Computed values

## InAlSb2 (space group P-4m2)
r2SCAN+rVV10 and r2SCAN results
largest longitudinal e: 0.10 C/m²
largest longitudinal d: 1.4 pC/N
largest shear d: 2.5 pC/N
size of hydrostatic d: 0.0 pC/N
largest longitudinal g: 11.7 mV m/N
largest thickness coupling k2: 0.1 %

## amorphous In₀.₈₂W₀.₁₈O₁.₇₇
r2SCAN+rVV10 results
remark: a learned potential made the glass
mean Born charge (In): 3.41 e
mean Born charge (O): -2.19 e
mean Born charge (W): 5.99 e

## GaNaFr₂F₆ (space group R3̄m, No. 166)
r2SCAN shifted to the HSE06 gap results
onset of direct absorption at 1 per μm: 8.06 eV
calculated onset above band gap: 0.09 eV
onset of direct absorption at 10 per μm: 8.76 eV
direct absorption at 589 nm: 0.00 per μm
efficiency of an ideal solar cell 0.5 μm thick by direct absorption: 0.0 %

## C₁₂H₂₁N₂NaS (space group P1̄, No. 2), p-type transport
r2SCAN+SOC results
remark: The holes are so heavy that they may hop rather than move in bands, which the calculation assumes
Seebeck coefficient at 300 K (doping 1e+18 per cm³): 686 μV/K
Seebeck coefficient at 300 K (doping 1e+19 per cm³): 488 μV/K
Seebeck coefficient at 300 K (doping 1e+20 per cm³): 287 μV/K
Seebeck coefficient at 300 K (doping 1e+21 per cm³): 67 μV/K

## AuZr₂Mg (space group P4mm, No. 99)
HSE06 results
calculated band gap: 0.00 eV

## LiNbO3-type TiMgO₃ (space group R3c, No. 161), uniaxial strain ∥ [11̄00]: +2.25%, transverse dimensions constant
r²SCAN results
calculated band gap: 3.84 eV
expt.: unstrained TiMgO3 (R-3): band gap 3.7 eV (298 K)

## InNa₃F₆ (space group R3̄, No. 148)
r²SCAN results
mean electron effective mass: 0.63 electron masses

## IrCoY (space group Imma, No. 74)
r2SCAN+SOC results
spin magnetisation: 0.40 T

## SnPdU (space group P6/mmm, No. 191)
optB86b-vdW results
energy relative to the P63/mmc structure: 170.7 meV/atom

## MgCdZnSe3 (space group P3m1), As substituting for Se (next to 1 Cd and 3 Mg), 1 in 12
PBEsol results
remark: doubtful: the moment doesn't fit the electron count, so bands are partly filled on this k-mesh
net spin moment of the cell: 0.778 μB
largest spin moment on one atom: 0.272 μB

## YGdRb₂S₄ (space group P3̄m1, No. 164)
r2SCAN+rVV10 results
quadrupole coupling size (Gd): 135 MHz
highest NQR line (Gd): 67.4 MHz
field gradient Vzz (Y): 2.37 ×10²¹ V/m²
field gradient's asymmetry (Y): 0.00

## YSi (010) [Cmcm]/SrZrO₃ (110) [Pm3̄m]
r2SCAN+rVV10 results
remark: this method failed a lab check: work of separation
work of separation: 1.38 J/m²

## Zn₂SiO₄ (space group I4̄2m, No. 121)
r²SCAN results
bulk over shear modulus: 3.09
longitudinal sound speed: 6.14 km/s
transverse sound speed: 2.92 km/s
mean sound speed: 3.28 km/s
Debye temperature: 424 K
minimum lattice thermal conductivity: 1.3 W/(m K)
expt.: Zn2SiO4 (willemite, R-3): Debye temperature 815 K (298 K, calorimetric, effective value from heat capacity at room temperature)

## WPaLi₂O₆ (space group P1̄, No. 2)
r²SCAN results
states at the Fermi level per eV per atom of its element (Pa 6d): 0.018
states at the Fermi level per eV per atom of its element (Pa 5f): 0.15
states at the Fermi level per eV per atom of its element (W 5d): 0.27
states at the Fermi level per eV per atom of its element (O 2p): 0.014

## Zn₂HgSSe₂ (space group Cm, No. 8)
PBEsol results
lattice constant a: 6.957 Å
lattice constant b: 4.018 Å
lattice constant c: 10.01 Å
density: 6.187 g/cm³
mean distance to the nearest neighbour: 2.423 Å
mean distance from Se to its 4 nearest neighbours: 2.528 Å

## Al₅PBi₂Sb₂ (space group R3m, No. 160), biaxial ε_∥ = +1.6%, (0001) plane
PBEsol results
energy relative to the unstrained cell: 4.896 meV/atom
mean in-plane stress, positive in tension: 1.692 GPa

## Ag₃Rh₂Mg₄ (space group P3̄m1, No. 164)
r2SCAN+rVV10 results
density of states within about 0.4 eV of the Fermi level: 0.292 states/eV per atom

## rock-salt LiCl (space group Fm3̄m, No. 225)
r²SCAN results
highest phonon at Γ with LO-TO splitting: 401 cm⁻¹
LO phonon at Γ: 401 cm⁻¹
expt.: zone-centre LO phonon 398 cm⁻¹ (derived from TO frequency and measured dielectric constants, Lyddane-Sachs-Teller relation)

## 3R-WS₂ (space group R3m, No. 160), [11̄00]–[112̄0] shear strain: +1.5%
r2SCAN+D3(BJ) results
mean distance to the nearest neighbour: 2.399 Å
shortest distance from W to its first shell of neighbours: 2.399 Å
longest distance from W to its first shell of neighbours: 2.411 Å

## AlInAs₂ (112) [P4̄m2] [zincblende (110)] grown on ZnGeAs₂ (110) [I4̄2d], lattice match 2
HSE06 results
remark: not checked against measurements
valence offset (film less substrate): -0.17 eV
conduction offset (film less substrate): 0.20 eV

## ZnInGaSnN4 (space group Pm)
MACE-MPA-0 (machine-learned potential) results
shear modulus (Hill average): 59.17 GPa
Young's modulus (Hill average): 153.4 GPa
highest zone-centre vibration of the computed cell: 635.0 cm⁻¹
energy of mixing from ZnGa2SnN4 and ZnIn2SnN4 in the Pmm2 structure: 3.877 meV/atom
Poisson's ratio (Hill average): 0.297
longitudinal speed of sound in a polycrystal: 5.680 km/s

## TiY₃B₈ (space group P6/mmm, No. 191)
r²SCAN results
bulk modulus: 182 GPa

## Sr4CaTe5 (space group I4/mmm), at 600 K
r2SCAN+rVV10 results
frequency below which heat is carried (50%): 53 cm-1
frequency below which heat is carried (90%): 93 cm-1

## SrCaSi (100) [Pnma] grown on Al₂O₃ (011̄2) [R3̄c], lattice match 2
r2SCAN+rVV10 with HSE06 band edges results
valence offset (film less substrate): 4.34 eV
conduction offset (film less substrate): -3.02 eV